First-principles data

BaMn₂PAs (space group I4mm) by PBEsol → cell volume V (10 atoms) 185.4 Å³
Rb₂Nb₃W₃O₁₄F₄ (space group Pmm2) by optB86b-vdW → volume of the unit cell (Z = 1) 382.2 Å³
Rb2NaYCl6 (space group Fm-3m) by PBEsol → unit-cell volume (40 atoms) 1179 Å³
rock-salt BP by HSE06 → conventional cell volume (Z = 4) 79.33 Å³
HfFeCoGa (space group F-43m) by HSE06 → cell volume V 211.9 Å³, number of formula units Z 4, volume per atom 13.24 Å³
HfSTe (space group P3m1) by LDA → cell volume (Z = 1) 72.36 Å³
PtSbTe (space group Pmn2₁) by AM05 → unit cell volume 146.6 Å³, number of atoms in the cell 6, volume per atom 24.44 Å³
LuB12 (space group Fm-3m) by r2SCAN → cell volume 412.4 Å³, number of formula units Z 4, volume per atom 7.930 Å³
MgIn₂ (space group C2/c) by r2SCAN → cell volume 571.8 Å³, number of formula units Z 8, volume per atom 23.83 Å³
ScCd7 (space group Cmcm) by r2SCAN → unit cell volume 685.8 Å³, number of atoms in the cell 32
TaW₂TiSe₈ (space group Pmm2) by PBE+D3(BJ) → volume of the unit cell (12 atoms) 245.7 Å³
cubic BaTiO₃ (space group Pm-3m) by r2SCAN → volume of the conventional unit cell 63.89 Å³, number of formula units Z 1
RuCu3 (space group P-6m2) by PBEsol → volume of the unit cell 48.14 Å³, number of formula units Z 1
SrTi₃Au₅ (space group P2₁/m) by r2SCAN → unit-cell volume (72 atoms) 1444 Å³
InGaAl2Sb4 (space group Pmm2) by PET-OMAD-S (machine-learned potential) → unit cell volume 241.7 Å³, number of atoms in the cell 8
β-quartz GeO2 (space group P6222) by rigid-ion Morse (force field) → cell volume V (Z = 3) 153.8 Å³
ordered Hf₀.₅Ti₀.₅O₂ (space group I4₁md) by PET-OMat-S+D3(BJ) (machine-learned potential) → conventional cell volume (24 atoms) 276.4 Å³
K₂OsF₅Br (space group I4mm) by SevenNet-l3i5 (machine-learned potential) → cell volume 366.4 Å³, number of formula units Z 2
Hf₃SSe₃Te₂ (space group Cm) by rev-vdW-DF2 → volume of the conventional unit cell 473.7 Å³, number of formula units Z 2
tiemannite (HgSe) by SevenNet-l3i5 (machine-learned potential) → cell volume V 247.3 Å³, number of formula units Z 4
Ta₃Al₂Si₄ (space group C2) by r2SCAN → unit cell volume (18 atoms) 270.4 Å³
CaCdHf₂O₆ (space group Pmn2₁) by r2SCANh → unit cell volume (20 atoms) 250.0 Å³
Pr₂W₂C₃ (space group C2/m) by r2SCAN → volume of the unit cell (Z = 2) 226.5 Å³
TiAuZnSi (space group Pmmm) by r2SCAN+SOC → unit-cell volume 60.32 Å³, number of formula units Z 1, volume per atom 15.08 Å³
Nb₂PdS₄ (space group P-1) by PBEsol → volume of the conventional unit cell (7 atoms) 118.4 Å³, volume per atom 16.91 Å³
TlMnF₄ (space group C2/c) by r2SCAN+U → cell volume (Z = 4) 365.0 Å³
ordered Ta₀.₅Nb₀.₅Pd (space group P4mm) by HSE06 → unit cell volume (4 atoms) 65.47 Å³
LiMg₃PbBi (space group Pmm2) by r2SCAN → cell volume V (Z = 1) 158.4 Å³
SbTaO₄ (space group I4₁/a) by PBEsol → unit cell volume 300.0 Å³, number of atoms in the cell 24, volume per atom 12.50 Å³
In₃Al₃P₃Sb₂As (space group P31m) by PBE → volume of the unit cell (Z = 1) 321.2 Å³
BaCrF6 (space group R-3m) by PBEsol → unit cell volume (hexagonal axes) 328.3 Å³, number of atoms in the cell 24, volume per atom 13.68 Å³
MgTe (space group F-43m) by PBEsol → unit-cell volume 267.1 Å³, number of atoms in the cell 8, volume per atom 33.39 Å³